DFT results

Au4Ba3Zn2 in #12 / r²SCAN / DOS(EF) (with SOC): 0.66 per eV per atom
Os2P2Sr in #139 / r²SCAN / DOS(EF) (with SOC): 0.36 per eV per atom
Ba5O15Sr2Ta3 in #79 / r²SCAN / DOS(EF) (with SOC): 0.37 per eV per atom
GeSb2Ti8 in #12 / r²SCAN / DOS(EF) (with SOC): 0.64 per eV per atom
Co2MgTa in #225 / r²SCAN / DOS(EF) (with SOC): 0.30 per eV per atom / cohesive energy with SOC: 4.71 eV/atom
Co3Ir4Ni2 in #12 / r²SCAN / DOS(EF) (with SOC): 0.96 per eV per atom / cohesive energy with SOC: 5.35 eV/atom
Ba2ScPd3Sb4 in P-4m2 / r2SCAN+rVV10 / DOS(EF) (with SOC): 0.34 per eV per atom
YNi4Au3O12 in Im-3 / r2SCAN+U / DOS(EF) (with SOC): 0.18 per eV per atom